Simulation summary

At the r2SCAN+U+rVV10 level, Mn2CrBrCl5 [Pmn21] shows a formation enthalpy of -1.44 eV/atom.
According to r2SCAN+rVV10, Au$_{3}$BrI$_{2}$ [Cmme, No. 67] has a net magnetic moment μ of 0.00 μB per atom.
According to DFT-r2SCAN, cesium hexafluoroplatinate(IV) [P-3m1, No. 164] has an ε$_{elec}$ from r2SCAN of 2.45.
At the DFT-r2SCAN level, BiCo$_{2}$LaO$_{6}$ [P4mm, No. 99] shows a formation enthalpy of -1.82 eV/atom.
At the DFT-PBE level, Nb$_{4}$Ru$_{3}$ [R-3, No. 148] shows a formation enthalpy of -0.21 eV/atom.
According to DFT-r2SCAN, Na$_{2}$Se$_{4}$TaTl [Fmm2, No. 42] has a calculated band gap of 2.11 eV.
According to r2SCAN+U, FeO$_{5}$Re [C2/c, No. 15] has a density ρ of 4.98 g cm⁻³.
According to DFT-r2SCAN, AlBe$_{4}$Fe [F-43m, No. 216] (treated as non-magnetic) has a shear modulus of 145 GPa and an E of 334 GPa.
According to DFT-r2SCAN, Mn2FeBe3 [P-3m1] has a largest site-resolved magnetic moment of 2.74 Bohr magnetons, a spontaneous magnetization of 1.47 T, a magnitude of the spin polarization at the Fermi level of 49 % and an energy gain of the FM state over the most stable alternative spin configuration of 36 meV per magnetic atom.
At the DFT-PBEsol level, Na2Mg2CS [P4mm] shows a calculated lowest direct band-gap energy E$_{dir}$ of 0.876 eV.
At the DFT-r2SCAN level, Bi$_{2}$Fe$_{2}$O$_{9}$Sr$_{3}$ [Fmm2, No. 42] shows a net magnetic moment μ of 0.01 μB per atom.
According to r2SCAN+U, K13Fe4O17 [I-4] has a density ρ of 2.56 g cm⁻³ and an energy above the lowest-energy combination of other phases of 111 meV per atom.
At the HSE06+D3(BJ) level, Cl$_{6}$GeK$_{2}$Sn [P4/mmm, No. 123] (at p = 2 GPa) shows a calculated band gap of 0.00 eV.
According to DFT-r2SCAN, Ca5(O2)4Cl2 [C2] has a formation enthalpy of -2.25 eV/atom.
According to r2SCAN+D4, HgIBr [P42mc] has a formation enthalpy of -0.43 eV/atom.
At the DFT-r2SCAN level, Ca2Mg2Cd [I4/mmm] shows a density ρ of 2.85 g cm⁻³, an energy above the lowest-energy combination of other phases of 38 meV per atom, an atomisation energy per atom of 1.92 eV/atom and a DOS(E$_{F}$) of 0.55 per eV per atom.
According to DFT-r2SCAN, Cu$_{2}$Th [P6/mmm, No. 191] has a net magnetic moment μ of 0.00 μB per atom.
At the DFT-HSE06 level, thortveitite-type yttrium pyrosilicate shows a calculated band gap of 6.60 eV.
According to r2SCAN+rVV10, Ag$_{2}$O$_{4}$V [I-42m, No. 121] has a photon-energy span of the optically clear window above the lowest-lying plasmon mode of 0.21 eV, a photon-energy span of the hyperbolic band of 0.05 eV, a C* value in CIELAB colour space of 13, a lightness L* of 49, a red–green coordinate a* of 1 and a b* color value (+ yellow, − blue) of -13.
At the DFT-PBE level, AlAu$_{4}$Hf$_{5}$ [P4/n, No. 85] shows a density ρ of 14.48 g cm⁻³, an energy above the lowest-energy combination of other phases of 48 meV per atom, an atomisation energy per atom of 5.24 eV/atom and a DOS(E$_{F}$) of 0.33 per eV per atom.
At the HSE06+D3 level, IrO3 [Cmcm] shows a formation enthalpy of -0.07 eV/atom.
According to r2SCAN+rVV10, from the optical spectrum, BaMgNa$_{2}$P [P4/nmm, No. 129] has an intraband plasma energy ħω_p of 3.32 eV.
According to DFT-PBEsol, B$_{3}$N$_{2}$P [Imm2, No. 44] has a density ρ of 3.309 g cm⁻³, an average nearest-neighbor distance of 1.640 Å, a lattice parameter a of 2.773 Å, a cell parameter along the b axis of 8.397 Å, a unit cell dimension c of 3.940 Å and an average distance from P to its 4 nearest neighbors of 1.883 Å.
According to VASP (PBEsol, Makov-Payne), threefold-coordinated oxygen vacancy adjacent to Sc in HfO$_{2}$ at Δμ(O) = −1 eV has a first-electron trap depth of 1.11 eV, a relaxation energy E$_{rel}$ of the first electron of 1.04 eV and a binding energy (BE) of 0.920 eV.
According to linear response in r2SCAN, Bi$_{3}$La$_{4}$Te [Pm-3m, No. 221] has a r2SCAN electron-phonon coupling strength of 0.18.
According to r2SCAN+U, Cr$_{2}$O$_{6}$Sb [P4$_{2}$/mnm, No. 136] has a density ρ of 5.75 g cm⁻³, an energy above the lowest-energy combination of other phases of 8 meV per atom and a DOS(E$_{F}$) of 0.25 per eV per atom.
At the DFT-PBEsol level, SrGaSiH [P3m1] (on the lattice of BaGaSiH) shows a calculated lowest direct band-gap energy E$_{dir}$ of 0.803 eV.
According to VASP (PBEsol with hybrid band edges), ZnTe with 10% CdTe, doped with 10^19.3 cm⁻³ Cu, grown at 1000 °C with anion share 0.2 has a log₁₀ of the hole density in cm⁻³ of 17.60, a log10 of the compensating charge density in e/cm³ of 18.79, a common logarithm of the solubility per cubic centimeter of 18.84 and a thermodynamic supersaturation of 0.122 eV.
According to DFT-PBE, a neutral silver vacancy defect in delafossite silver nickelate [R-3m, No. 166] (relative to the pure elements, supercell of 28 atoms) has a formation energy E$_{f}$ of 0.27 eV.
According to DFT-r2SCAN, OsSTi [F-43m, No. 216] has a density ρ of 9.37 g cm⁻³, an energy above the lowest-energy combination of other phases of 762 meV per atom, an atomisation energy per atom of 5.59 eV/atom and a DOS(E$_{F}$) of 0.04 per eV per atom.
At the r2SCAN+rVV10 level, O$_{3}$Rb$_{4}$Zn [P-1, No. 2] shows a net magnetic moment μ of 0.00 μB per atom.
According to DFT-r2SCAN, CaZn4O5 [I-4] has a net magnetic moment μ of 0.00 μB per atom.